Calculated properties

r2SCAN, for the best-conducting or the mean polarisation predicts that Mg3Sn [I4/mmm] has an energy ħω_pl of the lowest plasma resonance (highest-conductivity or mean polarisation) of 12.50 eV.

r2SCAN, for the best-conducting or the mean polarisation predicts that NiCuAl2 [P4/mmm] (remark: above a zero of ε1 at 1.47 eV that is too damped to count) has an energy ħω_pl of the lowest plasma resonance (highest-conductivity or mean polarisation) of 17.48 eV.

r2SCAN, for the best-conducting or the mean polarisation gives C40 VSi2 [P6222] (remark: above a zero of ε1 at 0.70 eV that is too damped to count) an energy ħω_pl of the lowest plasma resonance (highest-conductivity or mean polarisation) of 21.25 eV.

r2SCAN, for the best-conducting or the mean polarisation predicts that Sr2Pd [Pnma] has an energy ħω_pl of the lowest plasma resonance (highest-conductivity or mean polarisation) of 6.33 eV.

r2SCAN, for the best-conducting or the mean polarisation gives Ta2P [Pnnm] (remark: above a zero of ε1 at 1.83 eV that is too damped to count) an energy ħω_pl of the lowest plasma resonance (highest-conductivity or mean polarisation) of 22.35 eV.

r2SCAN, for the best-conducting or the mean polarisation gives CaAl [Cmcm] (remark: above a zero of ε1 at 4.22 eV that is too damped to count) an energy ħω_pl of the lowest plasma resonance (highest-conductivity or mean polarisation) of 11.71 eV.

PBEsol, for the best-conducting or the mean polarisation predicts that Sc2TiPt3 [P-3m1] (wavelength: 633, thickness: 10) (remark: above a zero of ε1 at 2.42 eV that is too damped to count) has an energy ħω_pl of the lowest plasma resonance (highest-conductivity or mean polarisation) of 12.30 eV.

r2SCAN, for the best-conducting or the mean polarisation gives TiTeSe [P21/m] an energy ħω_pl of the lowest plasma resonance (highest-conductivity or mean polarisation) of 6.35 eV.